Computed values

At the r2SCAN meta-GGA level, AlZn₅Cu₄ (space group C2/m) shows a N(E_F) of 0.26 per eV per atom.